Calculated properties

Ta4W3 (R-3m); DFT-r2SCAN; CIELAB lightness L*: 78; a*: 0.00; CIELAB b*: 3; chroma in the CIE L*a*b* colour space: 3
rhombohedral CdF<sub>6</sub>Pb (R-3, no. 148), using the CdRhF<sub>6</sub> cell parameters; DFT-PBEsol (remark: without LO-TO splitting); highest optical phonon frequency at Γ: 535 cm⁻¹
galena (PbS) (Fm-3m), electrons; r2SCAN + spin-orbit coupling (remark: The undoped crystal's own electrons and holes change the coefficient by 10 μV/K or more up to 10¹⁸ per cm³ at 300 K, up to 10¹⁹ at 600 K and up to 10¹⁹ at 900 K, and the second set's often at heavier doping and lower temperature too. Those values hang on the gap, and on giving electrons and holes the same relaxation time. r2SCAN usually makes a gap too narrow. HSE06 gives these bands a gap of 0.29 eV); Seebeck coefficient (1e+18 cm⁻³ doping, 300 K): -268 μV/K; Seebeck coefficient (1e+19 cm⁻³ doping, 300 K): -132 μV/K; Seebeck coefficient (1e+20 cm⁻³ doping, 300 K): -55 μV/K
rhombohedral Bi (R-3m), +1.5% uniaxial strain along [1-100]; PET-OMat-S (machine-learned potential); energy relative to the unstrained structure: 1.233 meV/atom; axial stress under uniaxial loading (tensile positive): 0.665 GPa